Computed values

According to DFT-PBEsol, Ta2O5 in Pmmn, no. 59 (-1.5% [010] uniaxial strain) (remark: without LO-TO splitting) has a maximum zone-center phonon frequency (no LO-TO splitting) of 1015 1/cm.
According to hybrid DFT (HSE06), LaVO4 in I4_1/a, no. 88 has an electronic dielectric constant of 4.22, a refr. index of 2.05, a Δn of 0.058, a below-gap reflectance of 0.119 and an electronic polarizability α_e of 9.97 Å³ per formula unit.
According to DFT (r2SCAN), KNpN2 in C2/m has an E_hull of 0.0 meV atom⁻¹, an E_coh of 4.83 eV atom⁻¹, a density ρ of 7.21 g/cm³ and a DFT+SOC formation energy of -1.147 eV atom⁻¹.
At the DFT (r2SCAN) level, BaPd3Au2 in P6/mmm, no. 191 shows an absolute value of the nuclear quadrupole coupling constant of palladium of 114 MHz and a highest nuclear quadrupole resonance frequency of palladium of 30.8 MHz.
According to DFT (r2SCAN), Sc4GeSe2S in P2/m has a ħω_p of 3.85 eV, a v_F,rms of 5.46 ×10⁵ m/s, a product of electrical resistivity ρ and carrier mean free path λ of 19.0 ×10⁻¹⁶ Ω m², a lowest Drude plasma frequency of 3.28 eV, a maximum plasma frequency of 4.36 eV and a ρλ along the most favorable axis of 15.8 ×10⁻¹⁶ Ω m².
At the r2SCAN+rVV10 level, amorphous AlLaOx (Al:La = 87:13) (remark: a learned potential made the glass; this method failed its lab check; its conductivities tend to be low) shows a 600 K thermal conductivity by the Allen-Feldman (AF) method of 1.47 W m-1 K-1.
At the DFT (r2SCAN) level, NaMoO3(IO3) in P2_1, no. 4 shows a b-axis electron effective mass of 0.60 m_e and an electron effective mass m_e* along the a direction of 0.65 m_e.
At the DFT (r2SCAN) level, Ti6CO2 in P-31m, no. 162 shows a total magnetic moment per atom of 0.00 Bohr magnetons per atom.
At the DFT (r2SCAN) level, BaPd3In5 in Cmcm, no. 63 shows a V_zz at the Ba nucleus of 0.24 ×10²¹ V/m², a Ba quadrupolar asymmetry parameter η_Q of 0.83, an absolute value of the nuclear quadrupole coupling constant of barium of 1.35 MHz and a highest nuclear quadrupole resonance frequency of barium of 0.751 MHz.
At the DFT (r2SCAN) level, Sr2BiInO6 in P2_1/c, no. 14 shows an E_hull of 0.0 meV atom⁻¹, an E_coh of 4.69 eV atom⁻¹, a density ρ of 6.95 g/cm³ and a DFT+SOC formation energy of -2.107 eV atom⁻¹.
At the r2SCAN+rVV10 level, the CoGe2(110)/ZnSiAs2(101) interface shows a d_min (film–substrate) of 2.25 Å.
At the DFT (r2SCAN) level, SrPb2IrO6 in P2_1/c, no. 14 shows an average volume per atom of 15.0 Å3/atom.